{"formula": "ferroelectric LiNbO3", "sg": "R3c", "xc": "r2SCAN meta-GGA", "net magnetic moment μ [Bohr magnetons per atom]": 0.00}